First-principles data

Q: What does SevenNet-l3i5 (machine-learned potential) give for intermetallic CuAgSn6 (R-3)?
A: The volume of the conventional unit cell (hexagonal axes) is 606.9 Å³ and the number of formula units Z is 3.

Q: What does r²SCAN give for La5NiGe3 (P63/mcm)?
A: The volume of the conventional unit cell is 507.6 Å³, the number of formula units Z is 2 and the volume per atom is 28.20 Å³.

Task: estimate the r²SCAN+rVV10 result for zircon-type ScAsO4 (I41/amd).
Answer: volume of the conventional unit cell (Z = 4) 274.6 Å³

Task: estimate the GGA-PBEsol result for the cesium rubidium gold iodide Cs3Rb3Au4I2 (C2/m).
Answer: volume of the conventional unit cell (24 atoms) 1108 Å³

Q: What does r²SCAN give for HfZrN2 (R-3m)?
A: The volume of the conventional unit cell (hexagonal axes) is 142.0 Å³, the number of formula units Z is 3 and the volume per atom is 11.83 Å³.

Task: estimate the r²SCAN result for the hafnium molybdenum carbide Hf3Mo2C4 (R-3m).
Answer: volume of the conventional unit cell (hexagonal axes) 335.3 Å³ and number of formula units Z 3

Task: estimate the r²SCAN result for ErVO3 (Pnma).
Answer: volume of the conventional unit cell (20 atoms) 219.8 Å³

Task: estimate the r²SCAN+rVV10 result for the sodium silver thorium sulfide NaAgThS3 (C2/m).
Answer: volume of the conventional unit cell 549.8 Å³ and number of atoms in the cell 24

Task: estimate the PET-OMat-S (machine-learned potential) result for intermetallic PrAuCd (P6_3/mmc).
Answer: volume of the conventional unit cell (6 atoms) 147.6 Å³ and volume per atom 24.61 Å³

Q: What does rev-vdW-DF2 give for the barium lead iodide BaPbI (R-3m)?
A: The volume of the conventional unit cell (hexagonal axes) is 781.2 Å³, the number of formula units Z is 6 and the volume per atom is 43.40 Å³.

Q: What does MACE-MPA-0 (machine-learned potential) give for the hafnium niobium oxide HfNbO4 (P-4m2)?
A: The volume of the conventional unit cell is 66.34 Å³, the number of formula units Z is 1 and the volume per atom is 11.06 Å³.

Task: estimate the PET-OMAD-S (machine-learned potential) result for cubic ReO3 (Pm-3m).
Answer: volume of the conventional unit cell 52.65 Å³ and number of atoms in the cell 4

Task: estimate the r²SCANh result for the cesium iron oxide CsFeO2 (Ima2).
Answer: volume of the conventional unit cell 294.2 Å³ and number of atoms in the cell 16

Q: What does r²SCAN give for intermetallic PdCu4Mg3Zn (Fmm2)?
A: The volume of the conventional unit cell is 514.8 Å³, the number of atoms in the cell is 36 and the volume per atom is 14.30 Å³.

Q: What does GGA-PBE give for GaAl2N3 (P-3m1)?
A: The volume of the conventional unit cell (Z = 2) is 106.4 Å³.

Task: estimate the r²SCAN+rVV10 result for YIrC4N4 (I4/m).
Answer: volume of the conventional unit cell (20 atoms) 321.2 Å³